Calculated properties

compound & symmetry & method & magnetic moment [μB per atom] \\
\hline
Ba$_{5}$Pd$_{2}$In & #140 & r2SCAN meta-GGA & 0.05 \\
Ba$_{2}$EuReO$_{6}$ & #87 & r2SCAN meta-GGA & 0.80 \\
Fe$_{2}$CoNi$_{3}$Pt$_{3}$ & #5 & r2SCAN meta-GGA & 1.27 \\
TiVMn3Fe4Si3 & P3m1 & r2SCAN meta-GGA & 0.17 \\